Calculated properties

When Ca2H3B5O11 (C2) is calculated with DFT-r2SCAN, the E above hull is 5 meV per atom, the cohesive energy Ec is 5.99 eV atom⁻¹ and the calculated density is 2.69 g/cm^3. In the lab, Ca2H3B5O11 (tyretskite, P-1) shows a density of 2.59 g/cm³ (from cell, X-ray).
When calcium thulium protactinium oxide (Ca2TmPaO6) (R3, No. 146) is calculated with DFT-r2SCAN (remark: 4f levels left out), the E above hull is 40 meV per atom and the calculated density is 6.56 g/cm^3.
We ran r²SCAN+rVV10 on calcium magnesium arsenide (Ca2MgAs2) (Cmc2_1, No. 36) and found that its E above hull is 0.0 meV per atom, its cohesive energy Ec is 3.74 eV atom⁻¹ and its calculated density is 3.38 g/cm^3.
We ran r²SCAN+rVV10 on potassium lead zinc selenide (K2PbZn2Se4) (C2/m, No. 12) and found that its E above hull is 23 meV per atom, its cohesive energy Ec is 3.12 eV atom⁻¹, its calculated density is 4.96 g/cm^3 and its heat of formation with spin-orbit effects included is -0.967 eV atom⁻¹.
We ran r²SCAN+U on thallium magnesium vanadium fluoride (Tl2MgVF6) (Fm-3m, No. 225) and found that its E above hull is 3 meV per atom, its calculated density is 7.04 g/cm^3 and its heat of formation with spin-orbit effects included is -2.810 eV atom⁻¹.
When 2H-LiNbSe2 (P6_3/mmc, No. 194) is calculated with DFT-r2SCAN, the E above hull is 0.0 meV per atom, the cohesive energy Ec is 4.51 eV atom⁻¹ and the calculated density is 5.87 g/cm^3.
We ran DFT-r2SCAN on rubidium actinium hafnium oxide (Rb3Ac3HfO8) (R-3m, No. 166) and found that its E above hull is 69 meV per atom, its cohesive energy Ec is 5.74 eV atom⁻¹, its calculated density is 6.56 g/cm^3 and its heat of formation with spin-orbit effects included is -2.941 eV atom⁻¹.
We ran DFT-r2SCAN on potassium calcium cadmium fluoride (KCaCd2F8) (Pmmm, No. 47) and found that its E above hull is 50 meV per atom, its cohesive energy Ec is 3.78 eV atom⁻¹ and its calculated density is 4.40 g/cm^3.
When lithium chromium fluoride (LiCr2F6) (Pc, No. 7) is calculated with r²SCAN+U, the E above hull is 6 meV per atom and the calculated density is 3.67 g/cm^3.
We ran r²SCAN+rVV10 on Sn3Te2Cl2 (C2/m, No. 12) and found that its E above hull is 56 meV per atom, its cohesive energy Ec is 3.20 eV atom⁻¹, its calculated density is 5.19 g/cm^3 and its heat of formation with spin-orbit effects included is -0.618 eV atom⁻¹.
We ran r²SCAN+rVV10 on ordered Na1.5Li0.5ThSe3 (C2/m, No. 12) and found that its E above hull is 9 meV per atom, its cohesive energy Ec is 4.57 eV atom⁻¹, its calculated density is 5.35 g/cm^3 and its heat of formation with spin-orbit effects included is -1.744 eV atom⁻¹.
We ran r²SCAN+U on Na2CoTeO6 (Cc, No. 9) and found that its E above hull is 0.0 meV per atom, its calculated density is 4.68 g/cm^3 and its heat of formation with spin-orbit effects included is -1.461 eV atom⁻¹.